{"formula": "Cs2CdH2Br6", "sg": "C2/m", "xc": "r2SCAN+rVV10 shifted to the HSE06 gap", "refractive index at 589 nm (at 64° from a)": 1.78, "refractive index at 589 nm (along b)": 1.86, "refractive index at 589 nm (at 24° from c)": 1.88}